Calculated properties

Hf<sub>2</sub>InSb<sub>3</sub> (P-4m2) was studied in r2SCAN meta-GGA, where its abs. cross section per particle volume (small sphere in water, 400–700 nm) equals 8.8 μm²/μm³ and its abs. cross section per particle volume (small sphere in water, 700–1350 nm) equals 6.4 μm²/μm³.

Y<sub>4</sub>GeSb<sub>2</sub>Se (P2/m) was studied in r2SCAN+rVV10, where its abs. cross section per particle volume (small sphere in water, 400–700 nm) equals 14 μm²/μm³ and its abs. cross section per particle volume (small sphere in water, 700–1350 nm) equals 6.4 μm²/μm³.

Ca<sub>2</sub>Pt<sub>3</sub>CuSi<sub>4</sub> (P-4m2) was studied in r2SCAN meta-GGA, where its abs. cross section per particle volume (small sphere in water, 400–700 nm) equals 30 μm²/μm³ and its abs. cross section per particle volume (small sphere in water, 700–1350 nm) equals 4.6 μm²/μm³.

Within r2SCAN meta-GGA, Sr<sub>2</sub>ZnGa (Fm-3m) is found to have an abs. cross section per particle volume (small sphere in water, 400–700 nm) of 28 μm²/μm³ and an abs. cross section per particle volume (small sphere in water, 700–1350 nm) of 7.2 μm²/μm³.

La<sub>2</sub>CoAgN (P4/mmm) was studied in r2SCAN meta-GGA, where its abs. cross section per particle volume (small sphere in water, 400–700 nm) equals 23 μm²/μm³ and its abs. cross section per particle volume (small sphere in water, 700–1350 nm) equals 7.0 μm²/μm³.

Within r2SCAN meta-GGA, SrLaRh<sub>2</sub>Ga<sub>4</sub> (Amm2) is found to have an abs. cross section per particle volume (small sphere in water, 400–700 nm) of 20 μm²/μm³ and an abs. cross section per particle volume (small sphere in water, 700–1350 nm) of 5.9 μm²/μm³.

Within r2SCAN meta-GGA, MnNiIr<sub>2</sub> (I4/mmm) is found to have an abs. cross section per particle volume (small sphere in water, 400–700 nm) of 9.7 μm²/μm³ and an abs. cross section per particle volume (small sphere in water, 700–1350 nm) of 2.6 μm²/μm³.

Within r2SCAN meta-GGA, TaRuB (Pmma) is found to have an abs. cross section per particle volume (small sphere in water, 400–700 nm) of 8.2 μm²/μm³ and an abs. cross section per particle volume (small sphere in water, 700–1350 nm) of 3.4 μm²/μm³.

Cu<sub>2</sub>Au<sub>5</sub>Zn<sub>2</sub> (C2/m) was studied in r2SCAN meta-GGA, where its abs. cross section per particle volume (small sphere in water, 400–700 nm) equals 23 μm²/μm³ and its abs. cross section per particle volume (small sphere in water, 700–1350 nm) equals 2.0 μm²/μm³.

Within r2SCAN+rVV10, KHgAs (P6<sub>3</sub>/mmc) is found to have an abs. cross section per particle volume (small sphere in water, 400–700 nm) of 8.0 μm²/μm³ and an abs. cross section per particle volume (small sphere in water, 700–1350 nm) of 3.8 μm²/μm³.

Within r2SCAN meta-GGA, LaAu<sub>2</sub>ZnAl<sub>2</sub> (P-3m1) is found to have an abs. cross section per particle volume (small sphere in water, 400–700 nm) of 15 μm²/μm³ and an abs. cross section per particle volume (small sphere in water, 700–1350 nm) of 5.0 μm²/μm³.

Sr<sub>2</sub>Pd<sub>4</sub>Sn<sub>3</sub> (Cmce) was studied in r2SCAN meta-GGA, where its abs. cross section per particle volume (small sphere in water, 400–700 nm) equals 29 μm²/μm³ and its abs. cross section per particle volume (small sphere in water, 700–1350 nm) equals 5.3 μm²/μm³.

Within r2SCAN meta-GGA, La2NiIr3Al4 (P-4m2) is found to have an abs. cross section per particle volume (small sphere in water, 400–700 nm) of 14 μm²/μm³ and an abs. cross section per particle volume (small sphere in water, 700–1350 nm) of 6.1 μm²/μm³.

ZrCu<sub>2</sub>Al<sub>2</sub> (I4/mmm) was studied in r2SCAN meta-GGA, where its abs. cross section per particle volume (small sphere in water, 400–700 nm) equals 14 μm²/μm³ and its abs. cross section per particle volume (small sphere in water, 700–1350 nm) equals 6.3 μm²/μm³.

Sc<sub>2</sub>Ni<sub>6</sub>P<sub>5</sub> (I4/mmm) was studied in r2SCAN meta-GGA, where its abs. cross section per particle volume (small sphere in water, 400–700 nm) equals 17 μm²/μm³ and its abs. cross section per particle volume (small sphere in water, 700–1350 nm) equals 7.0 μm²/μm³.

Ti<sub>2</sub>Pd<sub>9</sub>Sb (P4/mmm) was studied in r2SCAN meta-GGA, where its abs. cross section per particle volume (small sphere in water, 400–700 nm) equals 9.4 μm²/μm³ and its abs. cross section per particle volume (small sphere in water, 700–1350 nm) equals 2.8 μm²/μm³.

Within r2SCAN meta-GGA, ScMnCu<sub>4</sub>In<sub>2</sub> (P4/mmm) is found to have an abs. cross section per particle volume (small sphere in water, 400–700 nm) of 18 μm²/μm³ and an abs. cross section per particle volume (small sphere in water, 700–1350 nm) of 5.1 μm²/μm³.

Within r2SCAN meta-GGA, CaRh<sub>6</sub>As<sub>4</sub> (P-6m2) is found to have an abs. cross section per particle volume (small sphere in water, 400–700 nm) of 13 μm²/μm³ and an abs. cross section per particle volume (small sphere in water, 700–1350 nm) of 4.9 μm²/μm³.

Within r2SCAN meta-GGA, Sr<sub>2</sub>Au<sub>6</sub>Ga (Fm-3m) is found to have an abs. cross section per particle volume (small sphere in water, 400–700 nm) of 22 μm²/μm³ and an abs. cross section per particle volume (small sphere in water, 700–1350 nm) of 5.2 μm²/μm³.

Zr5Ge2Te (I4/mcm) was studied in r2SCAN meta-GGA, where its abs. cross section per particle volume (small sphere in water, 400–700 nm) equals 15 μm²/μm³ and its abs. cross section per particle volume (small sphere in water, 700–1350 nm) equals 5.6 μm²/μm³.

La6GeSe2S3 (C2/m) was studied in r2SCAN+rVV10, where its abs. cross section per particle volume (small sphere in water, 400–700 nm) equals 23 μm²/μm³ and its abs. cross section per particle volume (small sphere in water, 700–1350 nm) equals 19 μm²/μm³.

Within r2SCAN meta-GGA, ordered Hf<sub>0.5</sub>Ti<sub>1.5</sub>As (I4mm) is found to have an abs. cross section per particle volume (small sphere in water, 400–700 nm) of 17 μm²/μm³ and an abs. cross section per particle volume (small sphere in water, 700–1350 nm) of 5.0 μm²/μm³.

Ba<sub>3</sub>RhAu (P2<sub>1</sub>/m) was studied in r2SCAN meta-GGA, where its abs. cross section per particle volume (small sphere in water, 400–700 nm) equals 24 μm²/μm³ and its abs. cross section per particle volume (small sphere in water, 700–1350 nm) equals 9.2 μm²/μm³.

Within r2SCAN meta-GGA, SrPt3Au9 (C2/m) is found to have an abs. cross section per particle volume (small sphere in water, 400–700 nm) of 18 μm²/μm³ and an abs. cross section per particle volume (small sphere in water, 700–1350 nm) of 5.1 μm²/μm³.